Computed values

Crystal & Space group & Method & Interband contribution to ε$_2$ at 0.5 eV & Interband contribution to ε$_2$ at 0.75 eV & Interband contribution to ε$_2$ at 1 eV & Interband contribution to ε$_2$ at 1.25 eV & Interband contribution to ε$_2$ at 1.5 eV & Interband contribution to ε$_2$ at 2 eV \\
\hline
Y$_3$Rh$_9$Si$_2$Bi$_3$ & #189 & r2SCAN & 71 & 42 & 30 & 26 & 25 & 20 \\